Calculated properties

According to r2SCAN, a random solid solution of CaGeSn (Sn content 50%) in #63 has a ΔH$_{mix}$ of 21.8 meV/atom, an interaction parameter of mixing Ω$_{mix}$ of 0.174 eV per shared site, a mass per unit volume of 4.10 g/cm^3 and a volume expansion relative to Vegard's rule of 0.5 %.

According to r²SCAN shifted to the HSE06 gap, LiVOsGe in F-43m has a refractive index n (λ → ∞) of 5.03, an ε$_{∞}$ of 25.3, an optical constant n at 589 nm of 5.30, a photon energy at which the direct absorption coefficient reaches 1 μm⁻¹ of 1.51 eV, a computed optical absorption onset relative to E$_{g}$ of 0.67 eV and a photon energy at which the direct absorption coefficient reaches 10 μm⁻¹ of 1.53 eV.

At the r²SCAN+rVV10 level, Ba$_{2}$GaTe in #63 shows a N_5d(E$_{F}$) of Ba in states/(eV·Ba atom) of 0.057, a N_4s(E$_{F}$) of Ga in states/(eV·Ga atom) of 0.006, a N_4p(E$_{F}$) of Ga in states/(eV·Ga atom) of 0.13, a N_5s(E$_{F}$) of Te in states/(eV·Te atom) of 0.001 and a N_5p(E$_{F}$) of Te in states/(eV·Te atom) of 0.005.

At the r²SCAN+U and HSE06 level, MgMn$_{3}$O$_{7}$ in #148 shows a static dielectric constant κ of 12.0.

At the r2SCAN level, Sc4Pt3Cu in Pm shows a heat of formation of -1.07 eV atom⁻¹.

According to r2SCAN, CoMn$_{2}$Zn in #221 has a mean atomic volume of 13.0 Å3/atom.

At the r2SCAN level, GeMgO$_{3}$ ilmenite shows a Fröhlich coupling constant α for electrons of 1.51, an e⁻ polaron binding energy of 133 meV, a polaronic electron mass of 0.48 m0 and a ⟨ħω_LO⟩ of 86 meV.

At the PET-OMat-S (machine-learned potential) level, Ba2Ga3Si in P6/mmm (-3% biaxial strain in the (11-20) plane) shows an E$_{strained}$ − E$_{unstrained}$ of 14.67 meV/atom and a ⟨σ$_{∥}$⟩ (tension positive) of -2.855 GPa.

At the r²SCAN with HSE06 band edges level, V$_{\mathrm{Co}}$ in paracostibite CoSSb (remark: further charges may be stable) shows a number of unpaired electrons in the 0 charge state of 1 and a number of unpaired electrons in the -1 charge state of 0.00.

According to r2SCAN, AlTiZn in #74 has a largest local spin moment inside an integration sphere of 0.69 μB.

At the r2SCAN level, FeGe$_{2}$Y$_{2}$ in #12 shows a heat of formation of -0.72 eV atom⁻¹.

According to r²SCAN+rVV10, the (001) surface of CoPt2 in I41/amd (17.2 Å film) has a magnetization M of 0.95 Bohr magnetons per atom.